Crystal	Symmetry	Method	Remark	Result
GeIrU	Pnma	r²SCAN+rVV10	-	total spin moment per formula unit 0.00 μB
Fe2Ga2S5	P-3m1	r²SCAN+rVV10	-	magnetic moment per formula unit 0.00 μB
FeKSe2	P2_1/c	r²SCAN	-	magnetic moment per formula unit 0.00 μB
BaCoNiP2	I-4m2	vdW-DF2	other calculations of this phase find no net moment	net moment 0.82 μB/formula unit
Bi2Mn3Sb	P6_3/mmc	r²SCAN	-	net moment per formula unit 11.66 μB
Ba3ZrO5	Amm2	r²SCAN	-	net magnetic moment 0.00 μB per formula unit
As16Be8Si4Sn3W	I-4	r²SCAN	the magnetic order is undecided	magnetic moment 2.00 μB/formula unit
Al3MoV12	Pmmm	r²SCAN	-	net moment 0.00 μB per formula unit